* BSF (space group Amm2, No. 38): r2SCAN+rVV10 convex hull distance ΔE_hull 62 meV atom⁻¹, cohesive energy 4.98 eV/atom, volumetric mass density 2.02 g/cm³